{"formula": "tetragonal LaZr₂Ir₂", "sg": "No. 139", "xc": "HSE06 hybrid DFT", "calculated bandgap energy [eV]": 0.00}
{"formula": "monoclinic NbSTe", "sg": "No. 8", "xc": "HSE06 hybrid DFT", "calculated bandgap energy [eV]": 0.00}